DD-RSH-CAM run on cubic indium germanate (In2Ge2O7) (Fd-3m, #227), magnesium substitutional on indium (remark: further charges may be stable) finished: acceptor level (0/-) above Ev = 1.62 eV, acceptor level (0/-) below Ec = 2.53 eV
DD-RSH-CAM run on C16H6O8Pb2 (C2/m), Cl on O's site, site 8j at 0.2 0.19 0.79 finished: donor level (+/0) above Ev = 2.72 eV, donor level (+/0) below Ec = 1.44 eV
DD-RSH-CAM run on zincospiroffite (Zn2Te3O8), oxygen vacancy defect, at (0.08, 0.09, 0.35), Wyckoff 8f (remark: further charges may be stable) finished: transition level (2+/0) above Ev = 3.07 eV, transition level (2+/0) below Ec = 2.82 eV
r²SCAN+rVV10 with HSE06 band edges run on monoclinic Li2SnSe3 (Cc, #9), selenium vacancy defect, site at 0.12 0.1 0.37, multiplicity 4, Wyckoff letter a (remark: further charges may be stable) finished: double donor level (2+/+) above Ev = 0.15 eV, double donor level (2+/+) below Ec = 2.06 eV, donor level (+/0) above Ev = 0.44 eV, donor level (+/0) below Ec = 1.77 eV
HSE06 run on CaMgGe (Pnma), Li on Ca's site finished: acceptor level (0/-) above Ev = 0.00 eV, acceptor level (0/-) below Ec = 0.29 eV
HSE06 run on m-hafnium dioxide, carbon substitutional on oxygen, 4e site (0.43, 0.17, 0.66) finished: transition level (4+/3+) above Ev = 2.32 eV, transition level (4+/3+) below Ec = 3.40 eV, double acceptor level (-/2-) above Ev = 3.56 eV, double acceptor level (-/2-) below Ec = 2.15 eV
DD-RSH-CAM run on baddeleyite (zirconium oxide), molybdenum interstitial (remark: further charges may be stable) finished: transition level (6+/5+) above Ev = 0.98 eV, transition level (6+/5+) below Ec = 5.29 eV, transition level (5+/4+) above Ev = 2.10 eV, transition level (5+/4+) below Ec = 4.17 eV, transition level (4+/3+) above Ev = 2.51 eV, transition level (4+/3+) below Ec = 3.77 eV
HSE06 run on monoclinic MgCdTe2 (Cm, #8), hydrogen interstitial finished: transition level (+/-) above Ev = 1.30 eV, transition level (+/-) below Ec = 1.09 eV
HSE06 run on R-niobia (C2/m, #12), promethium substitutional on niobium (remark: further charges may be stable; 4f levels left out) finished: transition level (0/2-) above Ev = 1.83 eV, transition level (0/2-) below Ec = 1.99 eV
r²SCAN with HSE06 band edges run on PtSiSb (Pbca), Sn on Sb's site finished: acceptor level (0/-) above Ev = 0.00 eV, acceptor level (0/-) below Ec = 0.38 eV
r²SCAN with HSE06 band edges run on chalcopyrite CuBSe2 (I-42d), F on Se's site finished: transition level (+/-) above Ev = 1.03 eV, transition level (+/-) below Ec = 1.36 eV, double acceptor level (-/2-) above Ev = 2.12 eV, double acceptor level (-/2-) below Ec = 0.28 eV
HSE06 run on ZnSnAsP (I212121), O on As's site finished: transition level (+/-) above Ev = 0.72 eV, transition level (+/-) below Ec = 0.42 eV
DD-RSH-CAM run on tetragonal In2GeSe (I-42d, #122), germanium vacancy defect (remark: further charges may be stable) finished: transition level (2+/0) above Ev = 0.51 eV, transition level (2+/0) below Ec = 0.04 eV
r²SCAN with HSE06 band edges run on IrS2 (Pnma), Br on S's site, site 4c at 0.49 0.25 0.72 (remark: further charges may be stable) finished: donor level (+/0) above Ev = 1.08 eV, donor level (+/0) below Ec = 0.06 eV
HSE06 run on tetragonal NaLi3SiO4 (I4_1/a, #88), fluorine substitutional on oxygen, at (0.05, 0.42, 0.7), Wyckoff 16f finished: transition level (+/-) above Ev = 5.20 eV, transition level (+/-) below Ec = 1.27 eV
HSE06 run on anatase titania (I4_1/amd, #141), complex formed by a magnesium substitutional on titanium and a magnesium substitutional on titanium (remark: the host may rearrange around Mg_Ti–Mg_Ti(0); the host may rearrange around Mg_Ti–Mg_Ti(-1)) finished: acceptor level (0/-) above Ev = 0.95 eV, acceptor level (0/-) below Ec = 2.70 eV
r²SCAN run on β-gallia (C2/m, #12), complex formed by a chlorine substitutional on oxygen and a silicon substitutional on gallium (remark: at or just beyond a band edge in HSE06) finished: transition level (2+/0) above Ev = 3.50 eV
DD-RSH-CAM run on orthorhombic Zn2VN3 (Cmc2_1, #36), vanadium on the zinc site (remark: further charges may be stable) finished: double donor level (2+/+) above Ev = 1.46 eV, double donor level (2+/+) below Ec = 1.30 eV, donor level (+/0) above Ev = 1.98 eV
r²SCAN+rVV10 with HSE06 band edges run on orthorhombic antimony(III) selenide (Pnma, #62), yttrium substitutional on antimony, Wyckoff position 4c at (0.03, 0.25, 0.17) (remark: further charges may be stable) finished: transition level (2+/0) above Ev = 0.24 eV, transition level (2+/0) below Ec = 1.17 eV
r²SCAN with HSE06 band edges run on rhombohedral RbNa2TmF6 (R3, #146), hydrogen interstitial (remark: 4f levels left out) finished: transition level (+/-) above Ev = 5.93 eV, transition level (+/-) below Ec = 2.60 eV
PBE0 run on hexagonal boron nitride, complex formed by a boron vacancy defect and a nitrogen vacancy defect (remark: the host may rearrange around v_B–v_N(+1)) finished: donor level (+/0) above Ev = 0.86 eV
HSE06 run on hexagonal BaGa(BO3)F2 (P6_3/m, #176), nitrogen substitutional on oxygen finished: triple donor level (3+/2+) above Ev = 0.38 eV, triple donor level (3+/2+) below Ec = 6.84 eV, double donor level (2+/+) above Ev = 1.25 eV, double donor level (2+/+) below Ec = 5.96 eV, donor level (+/0) above Ev = 1.36 eV, donor level (+/0) below Ec = 5.85 eV
HSE06 run on rhombohedral In6TeO12 (R-3, #148), fluorine substitutional on oxygen, at (0.02, 0.22, 0.4), Wyckoff 18f (remark: further charges may be stable) finished: donor level (+/0) above Ev = 2.86 eV, donor level (+/0) below Ec = 0.01 eV
r²SCAN+rVV10 with HSE06 band edges run on δ-germanium(IV) sulfide (I4_1/acd, #142), sulfur on the germanium site finished: double acceptor level (-/2-) above Ev = 2.40 eV, double acceptor level (-/2-) below Ec = 0.96 eV
r²SCAN with HSE06 band edges run on monoclinic Cd3O2S (Cc, #9), sulfur on the cadmium site, site at 0 0.08 0, multiplicity 4, Wyckoff letter a (remark: further charges may be stable) finished: transition level (4+/2+) above Ev = 0.83 eV
r²SCAN with HSE06 band edges run on SrMgGe (Pnma), Al on Mg's site (remark: further charges may be stable) finished: donor level (+/0) above Ev = 0.39 eV, donor level (+/0) below Ec = 0.01 eV
HSE06 run on amorphous Hf12.5Al25O62.5, hydrogen interstitial, averaged over sites (remark: this method failed its lab check; a learned potential made the glass) finished: transition level (+/-) above Ev = 3.97 eV, transition level (+/-) below Ec = 1.76 eV
r²SCAN run on amorphous Ta2O5, interstitial Ti, mean over sites (remark: the same calculation in HSE06 failed its lab check; a learned potential made the glass) finished: transition level (4+/3+) above Ev = 2.46 eV, triple donor level (3+/2+) above Ev = 3.00 eV, double donor level (2+/+) above Ev = 3.25 eV, donor level (+/0) above Ev = 3.66 eV, transition level (3+/+) above Ev = 3.13 eV
DD-RSH-CAM run on monoclinic V2Te2O9 (P2_1/c, #14), hydrogen interstitial finished: donor level (+/0) above Ev = 1.24 eV, donor level (+/0) below Ec = 3.05 eV
HSE06 run on tetragonal CuMg2InS4 (I-42m, #121), nickel substitutional on magnesium (remark: further charges may be stable) finished: acceptor level (0/-) above Ev = 1.99 eV, acceptor level (0/-) below Ec = 0.41 eV
DD-RSH-CAM run on orthorhombic germanium(II) oxide (GeO) (Pca2_1, #29), carbon substitutional on oxygen (remark: further charges may be stable) finished: double acceptor level (-/2-) above Ev = 1.67 eV, double acceptor level (-/2-) below Ec = 1.57 eV
DD-RSH-CAM run on xenotime-type holmium orthoarsenate, oxygen vacancy defect (remark: further charges may be stable; 4f levels left out) finished: transition level (2+/0) above Ev = 3.76 eV, transition level (2+/0) below Ec = 4.35 eV